First-principles data

## lanthanum orthoantimonate (space group P2₁/c), antimony-on-lanthanum antisite defect
r2SCAN with HSE06 band edges results
remark: further charges may be stable
E(2+/0) - E_VBM: 2.14 eV
E_CBM - E(2+/0): 2.82 eV

## strontium fluorotitanate (space group R3̄m)
DFT-HSE06 results
calculated minimum direct band gap: 6.690 eV

## Na₃MnAs₂ (space group Ibam)
DFT-r2SCAN results
ħω_p: 1.37 eV
rms band velocity at the Fermi level: 2.77 ×10⁵ m/s
ρ0 × λ: 80.7 ×10⁻¹⁶ Ω m²
min. plasma freq.: 1.09 eV
max. plasma freq.: 1.81 eV
ρλ product along the best axis: 46.5 ×10⁻¹⁶ Ω m²

## RaNbO3 (space group P63/mmc)
DFT-r2SCAN results
smallest principal value of ħω_p: 1.71 eV
median-to-maximum ratio of the plasma frequencies along the three principal axes: 1
flat-surface solar absorptance: 67 %
light transmittance τv of a layer of thickness 10 nm under daylight illumination: 92 %
−ε′/ε″ (633 nm): 0.00
optical reflectance for 633 nm light: 10 %

## BaMg₂Sb₂ (space group P3̄m1), lanthanum at the barium position, at the allowed chemical potentials that minimize its formation energy
r2SCAN+rVV10 with HSE06 band edges results
formation energy ΔEf with the Fermi level at the center of the bandgap: -0.34 eV

## Sc₆CrO₁₂ (space group R3̄)
DFT-r2SCAN results
calculated VBM–CBM gap: 1.08 eV

## Pt₃Ag₂ (space group R3̄m)
DFT-r2SCAN results
Re(ε) at 633 nm: -13
imaginary permittivity ε″ at 633 nm: 15

## KBiBeF₆ (space group P2₁/m)
DFT-r2SCAN results
Vzz at the K nucleus: 0.68 ×10²¹ V/m²
EFG asymmetry (K): 0.89
absolute value of eQV_zz/h at the potassium nucleus: 0.992 MHz
highest pure quadrupole resonance frequency of potassium: 0.558 MHz
Vzz at the Bi nucleus: 7.13 ×10²¹ V/m²
EFG asymmetry (Bi): 0.95

## Al₂Si₅C₅N₂ (space group R3m)
DFT-HSE06 results
calculated minimum direct band gap: 2.88 eV

## In2AlAs3 (space group I-4m2), As on In's site
r2SCAN+rVV10 with HSE06 band edges results
emission bandwidth at 300 K for electron capture by a center of charge +1: 0.24 eV

## MgSnP₂O₇ (space group P1̄)
DFT-r2SCAN results
electron m* at 19° relative to [11̄1]: 1.1 m₀
electron m* at 12° relative to [111̄]: 3.2 m₀
electron m* at 15° relative to [011]: 7.9 m₀

## (1 1 0)-oriented Sr₇In₃O₂ surface (space group Cmmm), terminated by half a plane of Sr, with SrO, Sr and In beneath
DFT-r2SCAN results
workfunction: 2.41 eV

## Mg₈Cu₂Zn (space group Immm)
DFT-r2SCAN results
imaginary dielectric function ε2 (interband only) at 0.5 eV: 156
imaginary dielectric function ε2 (interband only) at 0.75 eV: 59
imaginary dielectric function ε2 (interband only) at 1 eV: 25
imaginary dielectric function ε2 (interband only) at 1.25 eV: 20
imaginary dielectric function ε2 (interband only) at 1.5 eV: 45
imaginary dielectric function ε2 (interband only) at 2 eV: 24

## C₁₀H₁₆Ag₂I₄N₄ (space group P1̄)
r2SCAN+rVV10 results
stiffness coefficient c24: 1.4 GPa
stiffness coefficient c25: -0.3 GPa
stiffness coefficient c26: -1.9 GPa
stiffness coefficient c34: 0.3 GPa
stiffness coefficient c35: 0.2 GPa
stiffness coefficient c36: -2.5 GPa

## CaSn₂F₆ (space group P1̄), indium at the tin position, 2i Wyckoff site with reduced coordinates (0.49, 0.24, 0.13)
r2SCAN+rVV10 with HSE06 band edges results
emission bandwidth at 300 K for electron capture by a center of charge 0: 0.64 eV

## Ba₂Ga₅Al₃ (space group P4̄m2)
DFT-r2SCAN results
ħω_p: 3.66 eV
rms band velocity at the Fermi level: 7.10 ×10⁵ m/s
ρ0 × λ: 28.4 ×10⁻¹⁶ Ω m²
min. plasma freq.: 2.12 eV
max. plasma freq.: 4.23 eV
ρλ product along the best axis: 22.1 ×10⁻¹⁶ Ω m²

## Ca₅MgS₆ (space group C2/m)
r2SCAN+D3(BJ)-ATM results
remark: without LO-TO splitting
highest Γ-point phonon frequency: 294 cm-1

## antifluorite Rh₂As
DFT-r2SCAN results
superconducting Tc (mu* = 0.10): 0.00 K
superconducting Tc (mu* = 0.16): 0.00 K

## ScZn3GaO6 (space group R3m)
DFT-PBEsol results
low-frequency dielectric constant: 13.3

## La₅Ge₃ (space group P6₃/mcm)
PBE+D3 results
E_form: -0.71 eV/atom

## EuAgAs (space group P6₃/mmc)
DFT-r2SCAN results
density of states at the Fermi level: 0.10 per eV per atom

## Zr₂AtBr₅ (space group Amm2)
r2SCAN+rVV10 results
Zr–Br nearest-neighbor distance: 2.68 Å
Zr–At nearest-neighbor distance: 3.00 Å

## VPtGe (space group P2₁/m)
DFT-PBEsol results
incompressibility: 206 GPa

## Cs₄Zr₉N₁₂ (space group P3̄)
r2SCAN+rVV10 results
average volume per atom: 31.4 Å³/atom